Calculated properties

Task: estimate the r²SCAN+SOC result for the point defect Mo_Au in beta-Ti3Au (1 of 8 replaced).
Answer: energy of substitution 2.01 eV

Q: What does PET-MAD-S 1.6 (machine-learned potential) give for the point defect Zn_In (next to 8 In, 2 La and 2 Y) in LaYIn6 in P4/mmm, No. 123 (1 of 24 replaced)?
A: The energy of substitution is 0.48 eV.

Task: estimate the PET-OMat-S (machine-learned potential) result for Ni substituting for Co (site 2 of 2) in RuCo3Si8 in Fmmm (1 in 6).
Answer: energy of substitution -0.09 eV

Task: estimate the r²SCAN+rVV10+SOC result for the point defect Nb_Zr (8-fold site) in Zr5Pt3 in P63/mcm, No. 193 (1 of 20 replaced) (remark: doubtful: it includes the strain energy of another functional's geometry).
Answer: energy of substitution 0.23 eV

Task: estimate the DFT (LDA) result for Zn substituting for Cd in Ba2CdH6 in I4/mmm (1 in 5) (remark: doubtful: it includes the strain energy of another functional's geometry).
Answer: energy of substitution -0.11 eV

Q: What does SCAN+rVV10 give for the point defect Pd_Si in hexagonal moly disilicide (1 of 18 replaced) (remark: doubtful: it includes the strain energy of another functional's geometry)?
A: The energy of substitution is 0.90 eV.

Q: What does hybrid DFT (HSE06) give for the point defect Ge_Ga in Ag6ZnGa in P4/mmm, No. 123 (1 of 4 replaced)?
A: The energy of substitution is 0.63 eV.

Q: What does DFT (r2SCAN) give for As substituting for Te (next to 3 Cu and 1 Ga) in CuGaTe2 in P3m1 (1 in 18)?
A: The energy of substitution is 0.40 eV.

Q: What does DFT (r2SCAN) give for the point defect O_N (site 5 of 6) in TaMo7N8 in Cm, No. 8 (1 of 16 replaced)?
A: The energy of substitution is -1.35 eV.

Q: What does mBEEF give for Na substituting for Mg in MgVO3 in Cmcm (1 in 6) (remark: doubtful: it includes the strain energy of another functional's geometry)?
A: The energy of substitution is 2.22 eV.

Q: What does r²SCAN+D3(BJ)-ATM give for the point defect Se_Si in thortveitite (scandium pyrosilicate) in C2/m, No. 12 (1 of 8 replaced)?
A: The energy of substitution is 8.90 eV.

Q: What does AM05 give for the point defect Cd_Sb (site 2 of 3) in Ba2Rh3PdSb4 in C222, No. 21 (1 of 12 replaced) (remark: doubtful: it includes the strain energy of another functional's geometry)?
A: The energy of substitution is 1.14 eV.